Simulation summary

Compound & Space group & System & Functional & Remark & Formation energy [eV] \\
\hline
ZnAl4O7 & C2/c & neutral Al vacancy (site 2 of 2), 48-atom cell, from the pure elements & TM & doubtful: it includes the strain energy of another functional's geometry & 12.22 \\